{"compound": "UMn2Ge2", "space_group": "I4/mmm", "method": "hybrid DFT (HSE06)", "remark": "other calculations of this phase find no net moment", "total magnetic moment per formula unit [μB]": 9.90}
{"compound": "Cu8KSe2", "space_group": "Cmmm, No. 65", "method": "DFT (r2SCAN)", "total magnetic moment per formula unit [μB]": 0.00}
{"compound": "K2MoO4", "space_group": "C2/m, No. 12", "method": "r²SCAN+rVV10", "total magnetic moment per formula unit [μB]": 0.00}
{"compound": "Sn3As8", "space_group": "I213", "method": "DFT (r2SCAN)", "total magnetic moment per formula unit [μB]": 0.00}
{"compound": "Rh3Th7", "space_group": "P6_3mc, No. 186", "method": "MS2", "total magnetic moment per formula unit [μB]": 0.00}
{"compound": "Au3Ga2O6Tl", "space_group": "P6_3/mcm, No. 193", "method": "DFT (r2SCAN)", "total magnetic moment per formula unit [μB]": 0.00}
{"compound": "Ba4In2Mg5P8", "space_group": "Fddd, No. 70", "method": "HSEsol", "total magnetic moment per formula unit [μB]": 0.00}
{"compound": "GeRuZr", "space_group": "P4/nmm, No. 129", "method": "DFT (r2SCAN)", "total magnetic moment per formula unit [μB]": 0.00}